DFT results

r2SCAN+rVV10 with HSE06 band edges run on Ti2InN(0001) [P63/mmc]/Sr2Sn(001) [Pnma] contact (remark: this method failed a lab check: a barrier's change between two metals on one substrate) finished: electron barrier = 0.54 eV, hole barrier = -0.02 eV
r2SCAN+rVV10 with HSE06 band edges run on Fm-3m TaN(100) on I41/amd Mg2NF(001) (remark: this method failed a lab check: a barrier's change between two metals on one substrate) finished: electron barrier = 0.952 eV, hole barrier = 2.72 eV
r2SCAN+rVV10 with HSE06 band edges run on ML WSe2 contacted by TiC(100) (remark: this method failed a lab check: a barrier's change between two contacts, against spectra) finished: electron barrier = 0.984 eV, hole barrier = 0.765 eV
r2SCAN with HSE06 band edges run on NiSi2 contact on β-Ga2O3(100) (remark: this method failed its lab check) finished: electron barrier = 0.39 eV, hole barrier = 3.80 eV
r2SCAN+rVV10 with HSE06 band edges run on Mo3Ga(110) [Pm-3n]/KLuS2(10-14) [R-3m] contact (remark: this method failed a lab check: a barrier's change between two metals on one substrate) finished: electron barrier = 0.82 eV, hole barrier = 2.46 eV
r2SCAN with HSE06 band edges run on MoSi2 contact on β-Ga2O3(001) (remark: this method failed its lab check) finished: electron barrier = 0.32 eV, hole barrier = 3.86 eV
r2SCAN+rVV10 with HSE06 band edges run on HfGeO4(001)–Au(001) interface finished: electron barrier = 2.06 eV
r2SCAN with HSE06 band edges run on YCu5 on Ge(001) (remark: this method failed its lab check) finished: electron barrier = 0.40 eV, hole barrier = 0.25 eV